First-principles data

potassium chromite [Cmcm] was studied in PBEsol+DMFT, where its maximum dynamically screened moment of a d shell in the paramagnetic state equals 2.936 μB and its maximum equal-time d-shell moment equals 3.072 μB.
Within PBEsol+DMFT, potassium thallium vanadium selenide (K₂TlVSe₄) [I4̄2m] (-2% [001] uniaxial strain) is found to have a maximum dynamically screened moment of a d shell in the paramagnetic state of 0.000 μB and a maximum equal-time d-shell moment of 1.739 μB.
Within PBEsol+DMFT, MoCo3Ni4 [I4/mmm] is found to have a maximum dynamically screened moment of a d shell in the paramagnetic state of 1.148 μB, a maximum equal-time d-shell moment of 1.778 μB and an effective mass enhancement of 2.573.
Within PBEsol+DMFT, C₄CuGaN₄ [P4̄3m] is found to have a maximum dynamically screened moment of a d shell in the paramagnetic state of 0.000 μB and a maximum equal-time d-shell moment of 0.352 μB.